MgCd2WO6 (P21/c); r²SCAN; nearest-neighbour W–O distance: 1.92 angstrom; nearest-neighbour Mg–O distance: 2.07 angstrom; nearest-neighbour Cd–O distance: 2.25 angstrom